HSE06 gives Ga3Al5O12 (R3) a cell volume (hexagonal axes) of 534.0 Å³ and a number of formula units Z of 3.
r²SCAN predicts that Ca5Ga6O14 (Cmc21) has a unit cell volume (100 atoms) of 1356 Å³.
r2SCAN+rVV10 gives ScTe5 (Cmcm) a unit-cell volume (24 atoms) of 805.7 Å³ and a volume per atom of 33.57 Å³.
r²SCAN predicts that Rb2PdI5 (P4/mmm) has a cell volume V (Z = 2) of 699.2 Å³ and a volume per atom of 43.70 Å³.